According to HSE06@PBE, ordered Mg1.5Zn1.5Al2N4 (space group #5) (ε_[010] = +3%, uniaxial) has a calculated direct band gap of 3.296 eV.